Calculated properties

compound	symmetry	case	theory	result
TaPd	No. 123	-	DFT (PBEsol)	density of states N(E) averaged over approximately E_F ± 0.4 eV 0.690 states/eV per atom; max. Γ phonon freq. (computed cell) 217.3 cm-1
PtPd6Cu	P4/mmm	neutral Cu-on-Pt antisite, 32-atom cell	DFT (PBEsol)	density of states N(E) averaged over approximately E_F ± 0.4 eV 1.382 states/eV per atom
Hf6CuAg5	No. 35	-	r2SCAN+rVV10+SOC	density of states N(E) averaged over approximately E_F ± 0.4 eV 0.489 states/eV per atom
WMo2O8	No. 164	-	HSE06 hybrid DFT	density of states N(E) averaged over approximately E_F ± 0.4 eV 0.204 states/eV per atom